First-principles data

Compound & Symmetry & Method & Result \\
\hline
AgAlZn & P3m1 & r²SCAN & conventional cell volume (Z = 1) 47.46 Å³ \\
CuTe$_3$Y$_4$ & Cmmm & r2SCAN+rVV10 & cell volume V 446.4 Å³; number of formula units Z 2; volume per atom 27.90 Å³ \\
Ag$_2$BeGeS$_4$ & I$\bar{4}$ & r2SCAN+rVV10 & unit cell volume (16 atoms) 311.8 Å³ \\
Cd$_2$Mg$_2$S$_3$Se & Amm2 & PET-MAD-S 1.6 (machine-learned potential) & volume of the unit cell 396.6 Å³; number of formula units Z 2; volume per atom 24.79 Å³ \\
InO$_3$Tb & P6$_3$cm & BEEF-vdW & conventional cell volume (30 atoms) 440.7 Å³; volume per atom 14.69 Å³ \\
Bi$_4$Hf$_5$ & I4/m & r²SCAN & unit-cell volume 471.8 Å³; number of atoms in the cell 18 \\
BiI$_{10}$O$_{30}$Rb$_4$Tl & C2 & r²SCAN & conventional cell volume 1595 Å³; number of atoms in the cell 92 \\
Ge$_3$La$_2$MnNi$_4$ & P$\bar{4}$m2 & r²SCAN & unit-cell volume (10 atoms) 171.0 Å³ \\